1. Mg2Ru [P-62m]: DFT-r2SCAN net magnetic moment 0.00 μB per formula unit
2. GdRuC2 [Cmcm]: DFT-r2SCAN net moment 6.85 μB per formula unit
3. CdInBr3 [Cmcm]: r2SCAN+rVV10 total spin moment 0.00 μB/formula unit
4. RbY3Pt8 [R3m]: DFT-PBEsol net magnetic moment 0.00 μB per formula unit
5. NaCu3O2 [Ibam]: r2SCAN+U total spin moment 0.00 μB per formula unit
6. Sr2FeH6 [Fm-3m]: r2SCANh magnetic moment 0.00 μB per formula unit
7. Eu2CdZn [P4/mmm]: DFT-r2SCAN net magnetic moment 0.00 μB/formula unit
8. Ge4S9 [Pca21]: r2SCAN+rVV10 magnetic moment per formula unit 0.00 μB
9. LaMg3N3 [C2/m]: DFT-r2SCAN total magnetic moment 0.00 μB per formula unit
10. Ba3NF3 [R-3]: r2SCAN+rVV10 magnetic moment 0.00 μB/formula unit
11. Gd3ReO8 [P21/c]: DFT-r2SCAN total magnetic moment per formula unit 0.00 μB
12. BaB2S3O13 [Pnma]: DFT-r2SCAN net magnetic moment 0.00 μB per formula unit